Computed values

| formula | symmetry | method | cell volume V (6 atoms) [Å³] |
|---|---|---|---|
| tetragonal La$_3$AuGa$_2$ | P4/mmm, No. 123 | r²SCAN+rVV10 | 158.4 |